Formula; Symmetry; Case; expt.; Method; Remark; Result
CuMn₂Te₄ (copper manganese telluride); Fd3̄m; -; -; r2SCAN+rVV10; -; states at the Fermi level 0.39 per eV per atom
L12 CrPt₃; -; -; ordered moment = 2.22 μB (for Cr, 300 K, ordered alloy); r2SCAN meta-GGA; -; "density of states within about 0.4 eV of the Fermi level 1.127 states/eV per atom; spin polarisation near the Fermi level 48.92 %; largest spin moment on one atom 3.184 μB"
Ba3ZnO; Pm-3m; -; -; rMS-RPBEl; -; volume 33.5 Å³ per atom
Mo2S2SeTe; C2/m; sheet, 2 layers; -; TASK; doubtful; electron effective mass 0.59 electron masses
Ba₂NiWO₆ (barium nickel tungstate); Fm3̄m; -; -; r2SCAN meta-GGA; -; magnetic moment 0.00 μB per atom
Rb₃Sc₂NpS₆ (rubidium scandium neptunium sulfide); C2/m; -; -; r2SCAN+rVV10; -; magnetic moment 0.00 μB per atom
Ba₂H₃At; P3̄m1; -; -; HSE06 hybrid DFT; -; "calculated least direct gap 3.38 eV; calculated band gap with spin-orbit coupling 3.08 eV; calculated least direct gap with spin-orbit coupling 3.36 eV"
GaAlAs₂ (gallium aluminum arsenide); P3̄m1; (112̄0) slab, film thickness 7.5 Å; -; HSE06 hybrid DFT; -; density of states within about 0.2 eV of the Fermi level 0.340 states/eV per atom
wurtzite gallium nitride; -; sulfur-vacancy pair (S_{N}–V_{N}); -; HSE06 hybrid DFT; "S_N–v_N(+4) may not be converged; at or just beyond a band edge in HSE06"; "transition level above valence band (+4/+2) -0.08 eV; transition level below conduction band (+4/+2) 3.28 eV"
MgSe(100) on top of Th₃P₄(100); -; -; -; r2SCAN+rVV10; -; "work of separation 0.95 J/m²; shortest distance across 2.57 Å; interface dipole 0.28 eV"
Bi2Se3; P21/m; -; Bi2Se3 (R-3m): Debye temperature = 182 K (0 K); r2SCAN+rVV10; -; "highest phonon frequency 182 cm-1; highest longitudinal phonon frequency at gamma 181 cm-1; mean phonon frequency 102 cm-1; Debye temperature of the mean phonon frequency 195 K; widest phonon gap 0 cm-1; zero point energy 18.9 meV/atom"
TaSe₅ (tantalum selenide); Cmcm; -; -; rVV10; -; lowest optical phonon at the zone centre (negative if imaginary) 21.97 cm⁻¹
chalcopyrite copper aluminum ditelluride; -; gap: HSE06, wavelength: 1550, thickness: 500; refractive index = 3.3 (chalcopyrite); an independent-particle absorption spectrum (r2SCAN, shifted to HSE06's gap); -; "calculated height of the onset of absorption above the band gap 0.10 eV; refractive index at 1550 nm 2.86; birefringence at 1550 nm 0.012"
Ce(HSO4)3; P63; -; -; r2SCAN+U; -; "energy above hull 0.0 meV/atom; density 3.15 g/cm³"
Ba3Te2Se; P-3m1; -; -; r2SCAN+rVV10; -; "mean Bader charge (Ba) 1.42 e; mean Bader charge (Te) -1.40 e; mean Bader charge (Se) -1.46 e"
Ca₄GeN₄; P2₁/c; (001) slab, Ca termination above N; -; r2SCAN meta-GGA; -; surface energy 0.99 J/m²
Pb4SSe2Te; R3m; -; -; HSE06 hybrid DFT; doubtful; electron effective mass 0.15 electron masses
Cs3RbCr2Br9; P-3m1; -; -; r2SCAN+U+rVV10 shifted to the HSE06 gap; -; "calculated onset above band gap 0.02 eV; onset of direct absorption at 10 per μm 0.60 eV; direct absorption at 589 nm 4.0 per μm; efficiency of an ideal solar cell 0.5 μm thick by direct absorption 11.5 %"
Ba2MgB2S6; C2/m; -; -; r2SCAN meta-GGA; -; "calculated least direct gap slope with log volume 1.86 eV; hydrostatic bulk modulus 41.3 GPa"
HgCd₅S₄Te₂; P3m1; -; -; DFT (PBEsol); -; "elastic constant C44 12.37 GPa; Poisson's ratio (Hill average) 0.371; longitudinal speed of sound in a polycrystal 3.543 km/s; transverse speed of sound in a polycrystal 1.602 km/s; elastic Debye temperature 177.5 K"
La3RuSi; Pm-3m; -; -; PET-OMAD-S (machine-learned potential); -; volume 30.4 Å³ per atom
Hf; P63/mmc; -; "Hf (hcp, P63/mmc): electron–phonon coupling constant = 0.41 (by McMillan's formula, from Tc and Debye temperature with mu* = 0.17); Hf (hexagonal, P63/mmc): superconducting temperature = 0.13 K"; r2SCAN meta-GGA; -; "electron phonon coupling lambda 0.80; three lowest branches share of lambda 28 %; superconducting temperature 4.5 K; superconducting temperature anisotropic 4.7 K; superconducting temperature by McMillan's formula 4.6 K; superconducting temperature by Allen and Dynes formula 4.8 K"
MgTe; F-43m; +0.5% biaxial strain in the (110) plane; -; DFT (PBEsol); -; "mean electronic relative permittivity 5.583; long-wavelength refractive index (mean over directions) 2.363"
Ti₂VMoSi₄ (titanium vanadium molybdenum silicide); Pmm2; -; -; PET-OMat-S (machine-learned potential); -; lowest optical phonon at the zone centre (negative if imaginary) 126.1 cm⁻¹